Computed values

[GGA-PBEsol] K2NiF4-type K2MgF4: volume per atom = 14.7 A^3/atom
[r2SCAN+U] Rb2NaMoF6 (space group Fm-3m): theoretical density = 4.19 g/cm^3; vs lab value: density = 4.13 g/cm³ (elpasolite, powder)
[rev-vdW-DF2] cubic Li3Ga intermetallic (space group Fm-3m), -0.5% strain applied along the [111] axis: N(E) within ~0.2 eV of EF = 0.400 states/eV per atom, Fermi velocity averaged over the Fermi surface = 8.058 10⁵ m/s
[r2SCAN+U] monoclinic Mn3F8 (manganese fluoride) (space group P2): theoretical density = 3.67 g/cm^3, decomposition energy (negative if stable) = 24 meV/atom
[r2SCAN+rVV10] orthorhombic LaRhSb (lanthanum rhodium antimonide) (space group Pnma): magnetic moment per atom = 0.00 μ_B/atom
[derived from the RPA on formation and cohesion (on PBEsol's orbitals)] cubic YPb3 intermetallic (space group Pm-3m): compound formation energy per lead atom in the random phase approximation = -0.47 eV
[r²SCAN] monoclinic SrPd2Pb2 intermetallic (space group C2/m): theoretical density = 9.25 g/cm^3, E_coh per atom = 3.69 eV per atom, N(EF) = 0.41 per eV per atom
[GGA-PBE] hexagonal titanium monosulfide (TiS) (space group P-6m2), (11-20) face, 8.1 Å thick: work function Φ = 3.58 eV
[r2SCAN+rVV10] KNaIrO4 (space group C2/c): calculated electronic band gap = 0.89 eV
[phonons alone in PBEsol, at 300 K] ThB6 (space group Pm-3m): electron λ_mfp(300 K) = 17.6 nm
[HSE06@PBE] hexagonal Mg3SeTe2 (space group P63mc): calculated minimum direct energy gap = 2.635 eV
[r2SCAN with spin-orbit coupling] monoclinic NaAuS2 (sodium gold sulfide) (space group C2/m): spin splitting at the top of the valence band with the r2SCAN meta-GGA = 0.000 meV, Rashba parameter at the VBM (r2SCAN) = 0.00 eV Å, conduction-band-edge spin splitting calculated with r²SCAN = 0.000 meV, r²SCAN conduction-band-edge Rashba constant = 0.00 eV Å, valley splitting Δv of the valence band edge at the r²SCAN level = 0.000 meV